crystal	space group	method	remark	total magnetic moment per formula unit [μB]
tetragonal Pt₄NiCu₅	P4/mmm, no. 123	DFT (r2SCAN)	another spin order may be lower	0.68
tetragonal FeCo₄ZnGa₂	P4/mmm, no. 123	DFT (LDA)	another spin order may be lower	4.61
orthorhombic Y₂FeRh₂Ir₂B₄	Fmmm, no. 69	DFT (r2SCAN)	-	0.00
monoclinic LiCuO₂	C2/m, no. 12	DFT-PBE	-	0.00
tetragonal Cu₃ZnO₄	P4₂/mmc, no. 131	r2SCAN+rVV10	-	0.00
orthorhombic LiCaF₃	Cmcm, no. 63	r2SCAN+rVV10	-	0.00
CdSeS	P213	r2SCAN+rVV10	-	0.00
hexagonal MoP₂Se₂	P6₃/mmc, no. 194	r2SCAN+D4	-	0.00
cubic RuNiPtTi	F4̄3m, no. 216	DFT (r2SCAN)	another spin order may be lower	1.39
hexagonal ThFeCo₄	P6̄m2, no. 187	DFT (r2SCAN)	-	8.30
triclinic CsNaAl₂Te₂S₂	P1̄, no. 2	r2SCAN+rVV10	-	0.00
β-Ta₂H	C222, no. 21	r2SCAN+rVV10	-	0.00
tetragonal HgFe	P4/mmm, no. 123	DFT (LDA)	not the ground state	0.00
trigonal Li₃Cu₂Zn₄	P3̄m1, no. 164	DFT (r2SCAN)	-	0.00
tetragonal La₂MnN₂Cl₂	I4/mmm, no. 139	DFT-PBEsol	doubtful; another spin order may be lower	3.11
CoTe	F-43m	DFT (r2SCAN)	-	0.00
trigonal Ti₂Si₂CrC₅	P3m1, no. 156	DFT (r2SCAN)	another spin order may be lower	2.0
orthorhombic FeCoF₄	Cmmm, no. 65	DFT (r2SCAN)	another spin order may be lower	1.07
tetragonal CsLaIr₄Ge₂Si₂	P4mm, no. 99	DFT (r2SCAN)	-	0.00
monoclinic NiMnO₃	C2/m, no. 12	r2SCAN+U	-	3.0
tetragonal Mn₅Al₂Si₃	I4/mmm, no. 139	DFT (r2SCAN)	-	0.00
tetragonal Fe₃Ni₄Ga	I4/mmm, no. 139	DFT (r2SCAN)	-	10.76
tetragonal ScTiSn	I4/mmm, no. 139	DFT (r2SCAN)	-	1.72
Pb2FeBiO6	C2/m	DFT (LDA)	not the ground state	2.93